TaNbFe2Ni4 (P4/mmm), 1 + 1 superlattice by PBEsol+DMFT => linear specific heat coefficient γ 49.240 mJ/(mol K²)